Simulation summary

Compound & Space group & System & Method & Result \\
\hline
CrTa$_{4}$ & R$\bar{3}$m & - & HSE06 & formation energy from the elements 0.2 eV per atom \\
UNiP2 & I4/mmm & - & r2SCAN & calculated band-gap energy 0.0 eV \\
Sc3ZrAl8 & P3m1 & - & r2SCAN & Sc 3d contribution to N(E$_{F}$) in states per eV per Sc atom 0.95; Zr 4d contribution to N(E$_{F}$) in states per eV per Zr atom 1.17; Al 3p contribution to N(E$_{F}$) in states per eV per Al atom 0.17 \\
TlGeBr$_{2}$Cl & Cm & - & r2SCAN+rVV10 shifted to the HSE06 gap & calculated absorption edge offset above E$_{g}$ 0.07 eV; direct optical absorption onset E$_{onset}$ at 10 μm⁻¹ 2.46 eV; α$_{direct}$ at λ = 589 nm 6.3 per μm; limiting efficiency of a 0.5-micrometre-thick solar cell based on the direct absorption spectrum 30.8 % \\
CaN$_{6}$ & Fddd & - & HSE06 & calculated band-gap energy 4.8 eV \\
aluminum selenide & Cc & - & r2SCAN & elastic stiffness C46 -1.3 GPa \\
CuVN2 & R-3m & - & PBEsol & mean atomic volume 9 Å³ per atom \\
Ni$_{2}$Co & Cmcm & - & r2SCAN & electron occupation of the 3d subshell per cobalt atom 7.7; occupied Co 3d band center relative to the Fermi level -3.07 eV; electron occupation of the 3d subshell per nickel atom 8.8; occupied Ni 3d band center relative to the Fermi level -2.46 eV \\
Mn2PdGa & P4/nmm & - & r2SCAN & formation energy from the elements -0.4 eV per atom \\
mullite-type Mn$_{2}$BiO$_{5}$ & - & - & LAK & shear modulus (isotropic average) 72.1 GPa; E (polycrystalline average) 184 GPa; ν (polycrystalline) 0.278; C$_{11}$ 158 GPa; C$_{12}$ 102 GPa; C$_{13}$ 78.5 GPa \\
Co$_{4}$MnW$_{3}$B$_{4}$ & Pm & double counting: fixed, bands: r2scan, kelvin: 600 & r2SCAN+DMFT at 600 K with a fixed double counting & magnetic-ion character at the poorer band edge in DMFT, set to 0 if gapless or if a wide band determines the gap 0.00 % \\
barium antimonate & P4/mmm & - & rev-vdW-DF2 & calculated band-gap energy 0.0 eV \\